Computed values

Mg2SCl2 in R-3m
functional: r²SCAN+D4
conventional cell volume (hexagonal axes, 15 atoms): 303.4 Å³

VCu2 in Immm
functional: BEEF-vdW
conventional cell volume: 75.35 Å³
number of atoms in the cell: 6

RbGdS2 in R-3m
functional: r2SCAN
unit cell volume (hexagonal axes, 12 atoms): 336.6 Å³

Mg5ZnO6 in Cmmm
functional: PET-OMat-S (machine-learned potential)
volume of the conventional unit cell: 233.7 Å³
number of formula units Z: 2

CsNiSb in Pnma
functional: r2SCAN
conventional cell volume (Z = 4): 424.1 Å³

Li3H2F in P-3m1
functional: r²SCAN+D3(BJ)+SOC
cell volume (6 atoms): 46.55 Å³

In3NAs2 in Immm
functional: SevenNet-l3i5 (machine-learned potential)
unit cell volume: 244.0 Å³
number of formula units Z: 2
volume per atom: 20.33 Å³

ScAlCO in R-3m
functional: r²SCAN+rVV10
unit cell volume (hexagonal axes): 277.2 Å³
number of atoms in the cell: 24

KAg2SbS4 in I-42m
functional: optB88-vdW
volume of the conventional unit cell (16 atoms): 405.8 Å³
volume per atom: 25.36 Å³

Co4Pd3Pt3Ni2 in P1
functional: SevenNet-l3i5 (machine-learned potential)
unit cell volume (12 atoms): 160.8 Å³

TlHgInBrCl5 in P1
functional: r2SCAN
volume of the unit cell: 283.1 Å³
number of atoms in the cell: 9

Ag2CuAsTe4 in I-4
functional: HISS
cell volume V: 474.1 Å³
number of formula units Z: 2